r2SCAN+U+rVV10 gives tetragonal MnAg5Cl8 [I-4, No. 82] a net magnetization of 0.3 Bohr magnetons per atom.
RPA@r2SCAN gives orthorhombic ordered SnSe1.5S0.5 [Fmm2, No. 42] (remark: doubtful: it includes the strain energy of another functional's geometry) a formation enthalpy of -0.3 eV per atom.
HSE06 hybrid DFT predicts that monoclinic Ag6TeS2 [C2/m, No. 12] has a calculated smallest valence-to-conduction band separation at the same k-point of 0.80 eV, a calculated SOC-corrected band gap of 0.46 eV and a calculated direct band gap with SOC of 0.77 eV.
r2SCAN meta-GGA predicts that tetragonal RuSc2La [P4/mmm, No. 123] has an average volume per atom of 24 A^3/atom.